Simulation summary

Within PET-OMat-S (machine-learned potential), Sc2SeS (space group R3m) is found to have a minimum optical phonon frequency ω$_{min}$ at the Γ point (imaginary modes negative) of 158.5 cm-1. B12 H12 Pb1 (space group P31c, trigonal) was studied in DFT (r2SCAN), where its principal EFG component V$_{zz}$ at the Pb site equals -6.15 ×10²¹ V/m² and its Pb quadrupolar asymmetry parameter η$_{Q}$ equals 0.00. Ca1 K2 Nb2 O7 (space group I4/mmm, tetragonal) was studied in DFT (r2SCAN), where its convex hull distance ΔE$_{hull}$ equals 13 meV/atom, its cohesion energy equals 5.89 eV/atom and its density ρ equals 4.07 g/cc. Ga6 La1 Mg1 (space group Pmm2, orthorhombic) was studied in DFT (r2SCAN), where its Drude plasma energy ħΩ_p equals 4.91 eV, its Fermi velocity v$_{F}$ (rms) equals 7.11 ×10⁵ m/s, its product of resistivity and mean free path equals 15.6 ×10⁻¹⁶ Ω m², its min. plasma freq. equals 4.79 eV, its plasma frequency along the direction where it is highest equals 5.05 eV and its resistivity × MFP along the best axis equals 14.6 ×10⁻¹⁶ Ω m². Within r²SCAN+U+rVV10, Br3 Cu1 Fe1 I1 (space group P1, triclinic) is found to have a Curie–Weiss θ of -63 K. Within r²SCAN with spin–orbit coupling, electrons as charge carriers in fluorite hafnia is found to have a Seebeck coefficient (1e+18 cm⁻³ doping, 600 K) of -686 μV/K, a Seebeck coefficient (1e+19 cm⁻³ doping, 600 K) of -488 μV/K, a Seebeck coefficient (1e+20 cm⁻³ doping, 600 K) of -295 μV/K and a Seebeck coefficient (1e+21 cm⁻³ doping, 600 K) of -134 μV/K. Ba3 Ir1 O5 (space group P4bm, tetragonal) was studied in r²SCAN+rVV10, where its formation energy per atom equals -2.35 eV/atom. Y4CoIn3 (space group P4/mmm) was studied in DFT (r2SCAN), where its ⟨V$_{Bader}$⟩(Y) equals 17.9 Å3, its ⟨V$_{Bader}$⟩(Co) equals 25.3 Å3 and its ⟨V$_{Bader}$⟩(In) equals 33.9 Å3. Within HSE12+SOC, B19 WIr is found to have a minimum optical phonon frequency ω$_{min}$ at the Γ point (imaginary modes negative) of 78.63 cm-1. ZrAl2Si (space group Cmcm) was studied in DFT (r2SCAN), where its Drude plasma energy ħΩ_p equals 3.56 eV, its Fermi velocity v$_{F}$ (rms) equals 5.55 ×10⁵ m/s, its product of resistivity and mean free path equals 23.1 ×10⁻¹⁶ Ω m², its min. plasma freq. equals 3.08 eV, its plasma frequency along the direction where it is highest equals 4.34 eV and its resistivity × MFP along the best axis equals 15.6 ×10⁻¹⁶ Ω m². Within DFT (r2SCAN), Y4Rh2In5 (space group P2/m) is found to have a d$_{NN}$(Y–Rh) of 2.76 Å, a d$_{NN}$(Rh–In) of 2.87 Å and a nearest-neighbour In–In distance of 2.98 Å. Ga2 Ni6 Y3 (space group Im$\bar{3}$m, cubic) was studied in DFT (r2SCAN) (remark: metallic, and in good metals electrons carry most of the heat), where its carrier thermal conductivity at 300 K according to the Wiedemann–Franz law equals 7.4 W/(m·K), its bulk-to-shear modulus ratio equals 1.95, its v$_{l}$ equals 5.08 km s⁻¹, its v$_{t}$ equals 2.81 km s⁻¹, its average speed of sound equals 3.13 km s⁻¹, its Debye characteristic temperature equals 371 K and its lower limit of lattice thermal conductivity equals 0.95 W/(m·K). Hg3 Se1 Te2 (space group Imm2, orthorhombic) was studied in r²SCAN+rVV10, where its Re ε$_{r}$ at 633 nm wavelength equals 12 and its ε$_{2}$ at 633 nm equals 11. Co2 Fe1 Mn1 (space group P4/mmm, tetragonal) was studied in DFT (r2SCAN), where its maximum atomic magnetic moment μ$_{max}$ equals 3.12 Bohr magnetons, its spontaneous magnetization equals 2.30 T, its magnitude of the spin polarisation P at the Fermi energy equals 46 % and its min(E$_{non}$-FM) − E$_{FM}$ equals 191 meV per magnetic atom. Within DFT (r2SCAN), O6 Pb1 Te1 Ti1 (space group P$\bar{3}$1c, trigonal) is found to have a principal EFG component V$_{zz}$ at the Pb site of -8.25 ×10²¹ V/m², a Pb quadrupolar asymmetry parameter η$_{Q}$ of 0.00, a principal EFG component V$_{zz}$ at the Ti site of 1.74 ×10²¹ V/m², a Ti quadrupolar asymmetry parameter η$_{Q}$ of 0.00, a Ti quadrupolar coupling magnitude of 10.4 MHz and a highest Ti NQR frequency of 2.22 MHz. Within r²SCAN+rVV10, non-crystalline Si$_{36}$C$_{52}$H$_{12}$ (at.%, density 2.365 g/cm³) (remark: a learned potential made the glass) is found to have a k$_{min}$(300 K) in the Cahill-Pohl model of 1.6 W/(m·K), a Cahill–Pohl κ$_{min}$(T → ∞) of 2.4 W/(m·K), a longitudinal wave velocity of 9.61 km s⁻¹ and a shear wave velocity of 6.02 km s⁻¹. Within r²SCAN with spin–orbit coupling, mobile holes (h⁺) in Sb1 Se1 (space group Imm2, orthorhombic) (remark: The undoped crystal's own electrons and holes change the coefficient by 10 μV/K or more up to 10²⁰ per cm³ at 300 K, up to 10²⁰ at 600 K and up to 10²⁰ at 900 K, and the second set's often at heavier doping and lower temperature too. Those values, of which some even have their sign reversed, hang on the overlap, and on giving electrons and holes the same relaxation time. r2SCAN can close a real gap. HSE06 gives these bands a gap of 0.02 eV) is found to have a (S²σ/τ)_max at T = 300 K of 19 ×10¹⁰ W/(m K² s), a (S²σ/τ)_max at T = 600 K of 56 ×10¹⁰ W/(m K² s) and a (S²σ/τ)_max at T = 900 K of 90 ×10¹⁰ W/(m K² s). Ca1 Ga1 Ni1 Si1 (space group R3m, rhombohedral) was studied in DFT (r2SCAN), where its spectral extent of optical hyperbolicity equals 0.00 eV and its mean ε2 over 800–2500 nm (interband only, no Drude term) equals 17. Within DFT (r2SCAN), Ca2 Pt1 Zn7 (space group P$\bar{4}$m2, tetragonal) (remark: metallic, and in good metals electrons carry most of the heat) is found to have a bulk-to-shear modulus ratio of 3.51, a v$_{l}$ of 3.83 km s⁻¹, a v$_{t}$ of 1.74 km s⁻¹, an average speed of sound of 1.96 km s⁻¹, a Debye characteristic temperature of 222 K and a lower limit of lattice thermal conductivity of 0.59 W/(m·K). ordered CaTe$_{0.75}$S$_{0.25}$ (space group P2/c, monoclinic) was studied in r²SCAN+rVV10, where its B$_{0}$ equals 46 GPa. beta-sodium ferrite was studied in r²SCAN+U, where its d$_{NN}$(Fe–O) equals 1.87 Å and its d$_{NN}$(Na–O) equals 2.29 Å. Ga1 Mn1 S5 Sr2 (space group P1, triclinic) was studied in DFT (r2SCAN), where its C$_{45}$ equals 0.0 GPa, its C$_{46}$ equals 2.9 GPa and its C$_{56}$ equals 0.0 GPa. Within DFT (LDA), a neutral fluorine interstitial in orthorhombic perovskite potassium niobate (supercell of 30 atoms) is found to have a calculated largest E$_{g}$ near the Fermi energy of 1.042 eV and a calculated electronic gap between occupied and empty levels of 1.042 eV. Ba$_{3}$WO$_{6}$ (tribarium tungstate) (space group R$\bar{3}$, rhombohedral) (at T = 300 K) was studied in DFT (r2SCAN), where its intragranular κ$_{lat}$ along the a axis (grain size 100 nm) equals 1.9 W/(m·K), its intragrain lattice thermal conductivity along b for a grain size of 100 nm equals 1.9 W/(m·K) and its c-axis lattice thermal conductivity of a single 100 nm grain equals 1.8 W/(m·K).